r²SCAN run on rhombohedral Mg2Co3MnS8 in R-3m finished: Co quadrupolar coupling constant C_Q (absolute value) = 20.3 MHz, highest-frequency Co NQR line = 4.23 MHz, Mn-site V_zz = -1.83 ×10²¹ V/m², η_Q(Mn) = 0.00, Mn quadrupolar coupling constant C_Q (absolute value) = 14.6 MHz, highest-frequency Mn NQR line = 4.38 MHz
r²SCAN run on Pd8In2Bi in C2/m finished: Bi quadrupolar coupling constant C_Q (absolute value) = 224 MHz, highest-frequency Bi NQR line = 37.1 MHz
r²SCAN run on rhombohedral CaBi2ScO6 in R3 finished: Sc quadrupolar coupling constant C_Q (absolute value) = 10.8 MHz, highest-frequency Sc NQR line = 2.32 MHz
r²SCAN run on trigonal LaMgNi2Zn2 in P-3m1 finished: Mg quadrupolar coupling constant C_Q (absolute value) = 4.86 MHz, highest-frequency Mg NQR line = 1.46 MHz, Ni-site V_zz = 2.58 ×10²¹ V/m², η_Q(Ni) = 0.00, Ni quadrupolar coupling constant C_Q (absolute value) = 10.1 MHz, highest-frequency Ni NQR line = 5.06 MHz
r²SCAN run on Sr2Pt3Ga4Al in P-4m2 finished: Al quadrupolar coupling constant C_Q (absolute value) = 4.34 MHz, highest-frequency Al NQR line = 1.30 MHz
r²SCAN run on hexagonal Ca2IrGa3 in P6_3/mmc finished: Ga quadrupolar coupling constant C_Q (absolute value) = 38.2 MHz, highest-frequency Ga NQR line = 19.2 MHz
r²SCAN+rVV10 run on trigonal RbLiPdCl6 in P312 finished: Li quadrupolar coupling constant C_Q (absolute value) = 0.024 MHz, highest-frequency Li NQR line = 0.012 MHz, Cl-site V_zz = 27.3 ×10²¹ V/m², η_Q(Cl) = 0.15, Cl quadrupolar coupling constant C_Q (absolute value) = 53.9 MHz, highest-frequency Cl NQR line = 27.0 MHz
r²SCAN run on monoclinic LaGaTiO5 in C2/c finished: Ga quadrupolar coupling constant C_Q (absolute value) = 12.6 MHz, highest-frequency Ga NQR line = 6.29 MHz, Ti-site V_zz = -5.34 ×10²¹ V/m², η_Q(Ti) = 0.46, Ti quadrupolar coupling constant C_Q (absolute value) = 31.9 MHz, highest-frequency Ti NQR line = 6.68 MHz
r²SCAN run on monoclinic ZnVTeO6 in C2/c finished: V quadrupolar coupling constant C_Q (absolute value) = 6.00 MHz, highest-frequency V NQR line = 1.28 MHz, Te-site V_zz = -8.90 ×10²¹ V/m², η_Q(Te) = 0.43
r²SCAN run on hexagonal Mg6ZnIn2 in P-62m finished: In quadrupolar coupling constant C_Q (absolute value) = 237 MHz, highest-frequency In NQR line = 39.4 MHz
r²SCAN+U run on SrNiIrO6 in P312 finished: Ni quadrupolar coupling constant C_Q (absolute value) = 0.646 MHz, highest-frequency Ni NQR line = 0.360 MHz, O-site V_zz = -7.88 ×10²¹ V/m², η_Q(O) = 0.76, O quadrupolar coupling constant C_Q (absolute value) = 4.88 MHz, highest-frequency O NQR line = 1.34 MHz
r²SCAN run on monoclinic Mg2NiZn2 in C2/c finished: Ni quadrupolar coupling constant C_Q (absolute value) = 3.75 MHz, highest-frequency Ni NQR line = 2.04 MHz, Zn-site V_zz = 6.34 ×10²¹ V/m², η_Q(Zn) = 0.38, Zn quadrupolar coupling constant C_Q (absolute value) = 18.7 MHz, highest-frequency Zn NQR line = 5.47 MHz